With r²SCAN+U, we obtain for Ni4 O12 P3 [I$\bar{4}$2d] a unit cell volume of 776.0 Å³ and a number of atoms in the cell of 76.

With PBEsol, we obtain for Nb4 O1 P2 [P$\bar{6}$m2] a unit cell volume of 107.3 Å³ and a number of atoms in the cell of 7.

Calculations on CdHgSeTe [Pmm2] with r²SCAN yield a unit cell volume (4 atoms) of 129.1 Å³.

With PBE+U, we obtain for Ba2 O9 Sr1 Ti3 [Cm] (remark: doubtful) a unit cell volume (Z = 2) of 388.4 Å³.

Calculations on La3 Li1 Rh8 [R3m] with r²SCAN yield a unit cell volume (hexagonal axes, Z = 3) of 650.5 Å³.

With PBE, we obtain for high-temperature Na$_2$Ti$_3$Cl$_8$ a unit cell volume (hexagonal axes) of 917.7 Å³ and a number of atoms in the cell of 39.

With r²SCAN+D3(BJ)-ATM, we obtain for Al1 Ir1 Mg1 Ti1 [F$\bar{4}$3m] a unit cell volume (16 atoms) of 237.8 Å³.

With PBEsol, we obtain for Rh4 Sc2 Sn1 Zn1 [R$\bar{3}$m] a unit cell volume (hexagonal axes, Z = 3) of 366.3 Å³ and a volume per atom of 15.26 Å³.